Computed values

At the r2SCAN level, rhombohedral CaMgSc₄O₈ (space group R3m) shows a distance between the nearest scandium and oxygen atoms of 2.00 angstrom, a distance between the nearest magnesium and oxygen atoms of 2.02 angstrom and a distance between the nearest calcium and oxygen atoms of 2.26 angstrom. According to r2SCAN, hexagonal Ca₂Pd₆As₃ (space group P-62m) has a distance between the nearest palladium and arsenic atoms of 2.46 angstrom and a distance between the nearest calcium and palladium atoms of 2.99 angstrom. At the r²SCAN+U level, K3FeTe2O9 (space group P-3m1) shows a distance between the nearest tellurium and oxygen atoms of 1.88 angstrom, a distance between the nearest iron and oxygen atoms of 2.03 angstrom and a distance between the nearest potassium and oxygen atoms of 2.76 angstrom. At the r2SCAN level, hexagonal Sc₄CuAuC₂ (space group P-6m2) shows a distance between the nearest scandium and carbon atoms of 2.28 angstrom, a distance between the nearest scandium and copper atoms of 2.78 angstrom and a distance between the nearest scandium and gold atoms of 2.91 angstrom. According to r2SCAN, monoclinic La₆Ir₂O (space group P2₁/c) has a distance between the nearest lanthanum and oxygen atoms of 2.52 angstrom and a distance between the nearest lanthanum and iridium atoms of 2.80 angstrom. At the r2SCAN level, monoclinic Ca₃Pt₂Ga₄ (space group C2/m) shows a distance between the nearest platinum and gallium atoms of 2.49 angstrom, a distance between the nearest calcium and platinum atoms of 3.09 angstrom and a distance between the nearest calcium and gallium atoms of 3.10 angstrom. At the r2SCAN level, tetragonal ScMg₂TiCu₄ (space group P4/mmm) shows a distance between the nearest magnesium and copper atoms of 2.63 angstrom, a distance between the nearest titanium and copper atoms of 2.63 angstrom and a distance between the nearest scandium and copper atoms of 2.78 angstrom. At the r2SCAN level, fluorite-type SrF₂ shows a distance between the nearest strontium and fluorine atoms of 2.51 angstrom. According to r2SCAN, orthorhombic Y₂FeRhGa₄ (space group Amm2) has a shortest Ga–Ga distance of 2.50 angstrom, a distance between the nearest iron and gallium atoms of 2.56 angstrom, a distance between the nearest rhodium and gallium atoms of 2.61 angstrom, a distance between the nearest yttrium and rhodium atoms of 2.92 angstrom and a distance between the nearest yttrium and iron atoms of 2.96 angstrom. According to r2SCAN, triclinic CsPTeO₅ (space group P-1) has a distance between the nearest phosphorus and oxygen atoms of 1.49 angstrom, a distance between the nearest tellurium and oxygen atoms of 1.88 angstrom and a distance between the nearest cesium and oxygen atoms of 2.94 angstrom. At the r²SCAN+rVV10 level, monoclinic RbAgZrSeS₂ (space group P2₁/m) shows a distance between the nearest silver and sulfur atoms of 2.49 angstrom, a distance between the nearest zirconium and sulfur atoms of 2.60 angstrom, a distance between the nearest zirconium and selenium atoms of 2.66 angstrom and a distance between the nearest rubidium and sulfur atoms of 3.29 angstrom. At the r2SCAN level, orthorhombic CrRuAs (space group Pnma) shows a distance between the nearest ruthenium and arsenic atoms of 2.39 angstrom and a distance between the nearest chromium and arsenic atoms of 2.64 angstrom.